PdCa2Si2 (space group C2/m, no. 12); r2SCAN; field gradient Vzz (Pd): 5.56 ×10²¹ V/m²; field gradient's asymmetry (Pd): 0.28; quadrupole coupling size (Pd): 88.7 MHz; highest NQR line (Pd): 26.2 MHz